| Formula | Space group | Case | Theory | Formation energy ΔEf with the Fermi level at the center of the bandgap [eV] |
|---|---|---|---|---|
| Cs2Ba3Cu2Sb2S10 | C2/m, No. 12 | H at an interstitial site, in the growth that favours it most | r2SCAN+rVV10 with HSE06 band edges | 1.12 |
| ScRhF6 | R-3, No. 148 | O-for-F substitution, in the growth that favours it most | r2SCAN with HSE06 band edges | 1.45 |